DFT results

| Compound | Space group | Case | Functional | Remark | Surface energy [J/m2] |
|---|---|---|---|---|---|
| cubic PtGe2 | Fm-3m | (331) slab | r²SCAN | - | 0.8 |
| orthorhombic Ba2SiS4 | Pnma | (001) slab, top layer Ba, then 2 S, BaS2, Si, Si and BaS | r²SCAN+rVV10 | - | 0.4 |
| monoclinic C8H6Br2Cl2CuN4 | P21/c | (011) slab, top layer Cl, then N, a half-occupied layer of C2H2, C, Cl and C | r²SCAN+rVV10 | - | 0.2 |
| MgCdZn2S4 | I-4 | (001) surface | r²SCAN | - | 0.7 |
| PON | I212121 | (001) surface | r²SCAN | - | 1.4 |
| triclinic HfZr3O8 | P-1 | (10-2) slab, top layer 4 O, then 2 O | r²SCAN | - | 1.5 |
| tetragonal Re2Al | I4/mmm | (107) slab | r²SCAN | - | 3.1 |
| Hf3Pd5 | P4/mmm | (110) surface, 9.6 Å film | HSE06 | doubtful: it includes the strain energy of another functional's geometry | 1.6 |
| tetragonal TaNi7P2 | I4/mmm | (118) slab, spin polarization neglected | r²SCAN | - | 1.7 |
| triclinic Y8Sc7GaO24 | P-1 | (021) slab | r²SCAN | - | 1.4 |
| tetragonal CaCu2P2 | I4/mmm | (103) slab, top layer Cu, then P | r²SCAN | - | 0.4 |
| rhombohedral Ag2TaNbO6 | R3 | (01-12) slab | r²SCAN | - | 1.0 |
| orthorhombic Ta3NbNi2 | Fmm2 | (110) slab, spin polarization neglected | r²SCAN | - | 2.8 |
| orthorhombic ErRh3Si2 | Imma | (010) slab | r²SCAN | - | 2.1 |
| Pd(AsF6)2 | P-1 | (01-1) surface, ending in F over F and F | r²SCAN+rVV10 | - | 0.3 |
| tetragonal Fe2TlS2 | I4/mmm | (100) slab, t_film = 7.3 Å | BEEF-vdW | doubtful: it includes the strain energy of another functional's geometry | 0.8 |